DFT results

Task: estimate the hybrid DFT (HSE06) result for Cu2ZnTiS4 (I-4).
Answer: computed energy gap 1.81 eV

Q: What does DFT (r2SCAN) give for Ba2CuGa5 (No. 63)?
A: The ε2 at 3 eV excluding the intraband (Drude) term is 16 and the ε2 at 5 eV excluding the intraband (Drude) term is 5.5.

Task: estimate the DFT (r2SCAN) result for melt-quenched amorphous Ta24.6Ge4.7O70.8 (remark: a learned potential made the glass).
Answer: static dielectric constant ε0 16.364

Task: estimate the r²SCAN+U and HSE06 result for Bi2ScCrO6 (No. 14).
Answer: electronic dielectric constant 6.07, ε_ion 77.2, refraction index 2.46, linear birefringence 0.044, sub-bandgap reflectance 0.179 and electronic dipole polarizability 18.5 Å³ per formula unit

Task: estimate the DFT (r2SCAN) result for HfZr5N5 (No. 12).
Answer: elastic stiffness C46 0.6 GPa

Task: estimate the DFT (PBEsol) result for Rb2HfBr4I2 (C2/m) (-2.4% uniaxial strain along [010]) (remark: without LO-TO splitting).
Answer: highest-frequency Γ mode without LO–TO splitting 200 1/cm

Q: What does HSE06+BSE give for Li7O2Cl3 (No. 139) (on the lattice of Li7O2Br3)?
A: The ground-state direct-exciton binding energy is 0.782 eV, the optical gap (lowest bright exciton) is 5.553 eV and the RI at 589 nm (incl. excitons) is 1.851.

Task: estimate the r²SCAN+U+rVV10 result for NaCrGe2Cl8 (No. 2).
Answer: Cr 3d electron count per atom (filled states) 4.5, occupied Cr 3d band center relative to the valence band maximum -2.40 eV, Ge 4s electron count per atom (filled states) 1.9, occupied Ge 4s band center relative to the valence band maximum -5.28 eV, Ge 4p electron count per atom (filled states) 1.6 and Cl 3p electron count per atom (filled states) 5.4